Simulation summary

ordered Si0.875Ge0.125 in P-43m
functional: GFN1-xTB (tight binding)
conventional cell volume: 178.3 Å³
number of atoms in the cell: 8
volume per atom: 22.29 Å³

In2STe2 in I4_1md
functional: LDA
unit cell volume: 773.3 Å³
number of atoms in the cell: 20

YNi2TaO6 in R3
functional: HSE06
conventional cell volume (hexagonal axes): 343.4 Å³
number of formula units Z: 3

CaGe in Pnma
functional: r2SCAN
volume of the unit cell: 196.9 Å³
number of formula units Z: 4
volume per atom: 24.61 Å³

SnPO4 in C2
functional: r2SCAN+rVV10
unit-cell volume: 328.1 Å³
number of formula units Z: 4

Pb2Ga2Te5 in P-3m1
functional: LDA
unit cell volume (Z = 1): 256.7 Å³

ordered PbSe0.5S0.5 in P4/mmm
functional: r2SCAN
volume of the conventional unit cell (4 atoms): 112.4 Å³

HgInAsSe in Cm
functional: LDA
unit-cell volume (8 atoms): 220.3 Å³